formula  space group  method  result
Y₂Cu₄GeSi₃  P-4m2, no. 115  r2SCAN meta-GGA  average Bader volume per Y atom 15.1 Å3; average Bader volume per Cu atom 14.6 Å3; average Bader volume per Ge atom 17.8 Å3; average Bader volume per Si atom 17.6 Å3
α-Na₃UO₄  -  r²SCAN+U  average Bader volume per Na atom 8.4 Å3; average Bader volume per U atom 15.8 Å3; average Bader volume per O atom 17.0 Å3
CsHTe  Amm2  r²SCAN+rVV10  average Bader volume per Cs atom 40.7 Å3; average Bader volume per H atom 8.8 Å3; average Bader volume per Te atom 51.4 Å3
CaMgZn₂Al  I-4m2, no. 119  r2SCAN meta-GGA  average Bader volume per Ca atom 15.2 Å3; average Bader volume per Mg atom 7.5 Å3; average Bader volume per Zn atom 29.0 Å3; average Bader volume per Al atom 22.3 Å3
Ca₅InSn₄  P4/mmm, no. 123  r2SCAN meta-GGA  average Bader volume per Ca atom 15.3 Å3; average Bader volume per In atom 40.5 Å3; average Bader volume per Sn atom 39.9 Å3
Ba6Ag3Ge5  Cm  r2SCAN meta-GGA  average Bader volume per Ba atom 30.0 Å3; average Bader volume per Ag atom 27.4 Å3; average Bader volume per Ge atom 33.7 Å3
ordered Hf₀.₅Zr₀.₅Si  Amm2, no. 38  r2SCAN meta-GGA  average Bader volume per Hf atom 15.0 Å3; average Bader volume per Zr atom 14.7 Å3; average Bader volume per Si atom 19.6 Å3
SrRu2Sb2  I4/mmm  r2SCAN meta-GGA  average Bader volume per Sr atom 19.3 Å3; average Bader volume per Ru atom 21.4 Å3; average Bader volume per Sb atom 25.7 Å3
1T-VS₂  P-3m1, no. 164  r²SCAN+rVV10  average Bader volume per V atom 8.6 Å3; average Bader volume per S atom 22.1 Å3
TlAsBr3  C2/m  r²SCAN+rVV10  average Bader volume per Tl atom 32.0 Å3; average Bader volume per As atom 24.6 Å3; average Bader volume per Br atom 37.3 Å3
YCrUO₆  P-31c, no. 163  r²SCAN+U  average Bader volume per Y atom 12.9 Å3; average Bader volume per Cr atom 7.7 Å3; average Bader volume per U atom 14.2 Å3; average Bader volume per O atom 14.0 Å3
CoPt5  P4/mmm  r2SCAN meta-GGA  average Bader volume per Co atom 9.8 Å3; average Bader volume per Pt atom 15.7 Å3
ordered Na₀.₇₅Li₀.₂₅H  Cmmm, no. 65  r2SCAN meta-GGA  average Bader volume per Na atom 9.4 Å3; average Bader volume per Li atom 4.1 Å3; average Bader volume per H atom 16.8 Å3
Y₂Pd₄Ga₃Al  P-4m2, no. 115  r2SCAN meta-GGA  average Bader volume per Y atom 16.0 Å3; average Bader volume per Pd atom 23.1 Å3; average Bader volume per Ga atom 16.2 Å3; average Bader volume per Al atom 9.2 Å3
C₈H₁₈N₂O₁₂Se₂V₂  P-1, no. 2  r²SCAN+U+rVV10  average Bader volume per N atom 8.7 Å3; average Bader volume per H atom 5.4 Å3; average Bader volume per V atom 7.3 Å3; average Bader volume per C atom 8.1 Å3; average Bader volume per O atom 15.4 Å3; average Bader volume per Se atom 17.0 Å3
K₅BiCl₈  I-4, no. 82  r²SCAN+rVV10  average Bader volume per K atom 20.2 Å3; average Bader volume per Bi atom 20.2 Å3; average Bader volume per Cl atom 31.6 Å3